Ba2Ag5BiSe5S [Cm]; rev-vdW-DF2 (remark: doubtful: it includes the strain energy of another functional's geometry); alloy formation enthalpy from the C2/m parent compounds Ba2Ag5BiS6 and Ba2Ag5BiSe6 3.461 meV/atom